First-principles data

We ran r2SCAN+D3(BJ) on a sheet of IrPt2S6 (C2/m) (2 layers) and found that its cleavage energy E$_{cl}$ is 0.48 J m-2.
When a sheet of SnTaHfSe$_{6}$ (Cm) (2-layer) is calculated with r2SCAN+D3(BJ), the cleavage energy E$_{cl}$ is 0.36 J m-2.